Calculated properties

formula & symmetry & theory & remark & total magnetic moment per formula unit [μB] \\
\hline
CsLaSe₂ & R3̄m & r2SCAN+rVV10 & - & 0.00 \\
PbSn₂TeSe₂ & Pnma & r2SCAN+rVV10 & - & 0.00 \\
TiMo₂C₂ & Cmc2₁ & DFT-PBEsol & - & 0.00 \\
ScRu₂Ge₂ & I4/mmm & DFT-PBEsol & - & 0.00 \\
CoPd6Pt & C2/m & DFT (r2SCAN) & - & 4.52 \\
CoPt₆Zn & P4/mmm & DFT (r2SCAN) & - & 3.0 \\
Ti₅Hg₃B₄CN & P3m1 & DFT-PBEsol & - & 0.00 \\
silver monochloride (AgCl) & Pm3̄m & r2SCAN+rVV10 & - & 0.00 \\
chalcopyrite zinc germanium diarsenide & - & DFT-PBE & - & 0.00 \\
HgAs₄ & P2₁2₁2₁ & DFT (r2SCAN) & - & 0.00 \\
NiRhBi & Pnma & DFT (r2SCAN) & - & 0.00 \\
CuMnP & P4/nmm & WC & - & 0.00 \\
Li₂ZnSnS₄ & Pc & DFT (r2SCAN) & - & 0.00 \\
B₂SeS₂ & I4₁md & r2SCAN+rVV10 & - & 0.00 \\
Co₆BGa₂ & P6̄2m & DFT-PBEsol & another spin order may be lower & 6.23 \\
copper(II) metavanadate (CuV₂O₆) & Pbcn & DFT (r2SCAN) & - & 0.00 \\
anti-NiAs-type rhodium monoboride & - & r2SCAN+rVV10 & - & 0.00 \\
Ti₅W₄Al₂B₄C₅ & P6₃/mmc & DFT-PBEsol & - & 0.00 \\
CeSbBr₆ & C2/m & r2SCAN+rVV10 & - & 1.00 \\
UPTe & P4/nmm & BEEF-vdW & another spin order may be lower & 2.06 \\
FePtPdNi & Pmmm & DFT-PBE & - & 4.72 \\
Rb₂PbUSe₄ & P2/m & r2SCAN+rVV10 & - & 0.00 \\
FeSnVO6 & P42nm & PBE+U & - & 0.00 \\
B1 iron monoxide & - & HSEsol & other calculations of this phase find no net moment & 4.01 \\
MgFeF₄ & C2/c & r2SCAN+rVV10 & other calculations of this phase find no net moment & 4.00 \\
HgMnS₂ & P3m1 & HSE03 & not the ground state & 5.0 \\
Hg₁₇Te₂ & Pm & r2SCAN+rVV10 & - & 0.00 \\
WOF₂ & C2/m & r2SCAN+rVV10 & - & 0.00 \\
BaV₃NS₄ & C2/m & DFT (r2SCAN) & - & 0.00 \\
WCoPt₂ & P4/mmm & DFT-PBEsol & not the ground state & 0.72 \\
CuCo₂ & C2/m & DFT-PBE & another spin order may be lower & 3.14 \\
Mg₈Ru & I4/mmm & DFT (r2SCAN) & - & 0.00 \\